1. Hf3Pt2AuZn3 (space group No. 189): r2SCAN avg. Bader vol. (Hf) 13.6 Å^3, avg. Bader vol. (Pt) 24.4 Å^3, avg. Bader vol. (Au) 22.9 Å^3, avg. Bader vol. (Zn) 14.2 Å^3
2. BiTaO4 (space group Pnna): r2SCAN DOS effective mass md* of the conduction band 1.8 m_e, CB effective density of states at 300 K 6e+19 cm⁻³, energy separation to the next conduction band 0.23 eV, effective mass (holes) 3.1 m_e, density of states effective mass of holes 3.2 m_e, valence band effective density of states Nv at 300 K 1.4e+20 cm⁻³
3. Y3Ag2Si4 (space group C2/m): r2SCAN shear modulus μ 57.1 GPa, E-modulus 143 GPa, Poisson's ratio 0.25, crystal density 5.44 g/cc, bulk modulus (K) 91.9 GPa, universal anisotropy index A^U 0.25
4. silicon carbide (space group No. 82): r2SCAN calculated band gap 1.19 eV [experimental value: SiC (phase not stated): band gap = 3.2 eV]
5. LaCo13 (space group No. 226): r2SCAN partial DOS of La 5d states at EF per eV and La atom 0.29, partial DOS of La 4f states at EF per eV and La atom 0.084, partial DOS of Co 3d states at EF per eV and Co atom 0.83
6. Y2AgIn2 (space group C2/m): r2SCAN Ag–In nearest-neighbor distance 2.72 angstrom, Y–In nearest-neighbor distance 3.17 angstrom
7. Ta4SnC2Te (space group No. 187): r2SCAN crystal density 12.82 g/cc, mean distance to the closest neighbouring atom 2.395 angstrom, cell length a 3.386 angstrom, lattice parameter c 12.97 angstrom, average of the 6 shortest interatomic distances from the Te site 2.921 angstrom
8. BaZn3Ge2 (space group No. 12): r2SCAN bulk resistivity times mean free path along the axis where the product is largest 61.2 ×10⁻¹⁶ Ω m²
9. CaMnAs2 (space group I4/mmm), at 1.5 GPa: GAM mean density of states in a window of roughly ±0.2 eV centred on EF 0.188 states/eV per atom, largest atomic spin magnetic moment 3.491 Bohr magnetons
10. AgTeF6 (space group No. 225), +2.4% (111) biaxial strain: PBEsol frequency of the lowest Γ-point optical mode (negative values denote imaginary frequencies) 39.75 cm^-1
11. Ta2Ru (space group No. 123): PBEsol cell volume per atom 16.2 A^3/atom
12. K2Tb2ZrS6 (space group No. 12): HSE06 (remark: 4f levels left out) calculated band gap 2.78 eV